Simulation summary

TiV2O4 (Fd-3m) / r²SCAN+U / nearest-neighbour Ti–O distance 1.85 Å / nearest-neighbour V–O distance 2.13 Å
RbCaMn2Br8 (P-3) / r²SCAN+U+rVV10 / nearest-neighbour Mn–Br distance 2.44 Å / nearest-neighbour Ca–Br distance 2.86 Å / nearest-neighbour Rb–Br distance 3.85 Å